First-principles data

At the r2SCAN+rVV10 level, Ni2HfZrS6 (space group P3m1) shows a total spin moment of 0.49 μB per formula unit.